| Compound | Space group | Method | Result |
|---|---|---|---|
| Na4S8Sn3 | C2/c, monoclinic | r²SCAN+SOC | spin splitting of the valence band 0.00 meV; valence-band spin-splitting strength αv 0.00 eV Å; magnitude of the conduction-band spin splitting 0.00 meV; conduction band spin splitting parameter αc 0.00 eV Å |
| Ag2Cl2F2Pd | Cmce, orthorhombic | r²SCAN+SOC | spin splitting of the valence band 0.00 meV; valence-band spin-splitting strength αv 0.00 eV Å; magnitude of the conduction-band spin splitting 0.00 meV; conduction band spin splitting parameter αc 0.00 eV Å |
| Cl6CuK2Li | P21/c, monoclinic | r²SCAN+SOC | spin splitting of the valence band 0.00 meV; valence-band spin-splitting strength αv 0.00 eV Å; magnitude of the conduction-band spin splitting 0.00 meV; conduction band spin splitting parameter αc 0.00 eV Å |
| Mg2S4Zr | Cmcm, orthorhombic | r²SCAN+SOC | spin splitting of the valence band 0.00 meV; valence-band spin-splitting strength αv 0.00 eV Å; magnitude of the conduction-band spin splitting 0.00 meV; conduction band spin splitting parameter αc 0.00 eV Å |
| C7H12N4O5 | P21, monoclinic | r²SCAN+SOC | spin splitting of the valence band 0.00 meV; magnitude of the conduction-band spin splitting 0.00 meV |
| AsK | P212121, orthorhombic | r²SCAN+SOC | spin splitting of the valence band 3 meV; valence-band spin-splitting strength αv 0.20 eV Å; magnitude of the conduction-band spin splitting 0.00 meV; conduction band spin splitting parameter αc 0.10 eV Å |
| GeSn4Te5 | R-3m, rhombohedral | r²SCAN+SOC | spin splitting of the valence band 0.00 meV; valence-band spin-splitting strength αv 0.00 eV Å; magnitude of the conduction-band spin splitting 0.00 meV; conduction band spin splitting parameter αc 0.00 eV Å |
| KHIF | Cm | r²SCAN+SOC | spin splitting of the valence band 0.00 meV; valence-band spin-splitting strength αv 0.08 eV Å; magnitude of the conduction-band spin splitting 0.00 meV; conduction band spin splitting parameter αc 0.08 eV Å |
| F5GeIn | Immm, orthorhombic | r²SCAN+SOC | spin splitting of the valence band 0.00 meV; valence-band spin-splitting strength αv 0.00 eV Å; magnitude of the conduction-band spin splitting 0.00 meV; conduction band spin splitting parameter αc 0.00 eV Å |
| B8O | C2/m, monoclinic | r²SCAN+SOC | spin splitting of the valence band 0.00 meV; valence-band spin-splitting strength αv 0.00 eV Å; magnitude of the conduction-band spin splitting 0.00 meV; conduction band spin splitting parameter αc 0.00 eV Å |
| NaAlP2O7 | P21/c | r²SCAN+SOC | spin splitting of the valence band 0.00 meV; valence-band spin-splitting strength αv 0.00 eV Å; magnitude of the conduction-band spin splitting 0.00 meV; conduction band spin splitting parameter αc 0.00 eV Å |
| C2CaO6Sr | C2/c, monoclinic | r²SCAN+SOC | spin splitting of the valence band 0.00 meV; valence-band spin-splitting strength αv 0.00 eV Å; magnitude of the conduction-band spin splitting 0.00 meV; conduction band spin splitting parameter αc 0.00 eV Å |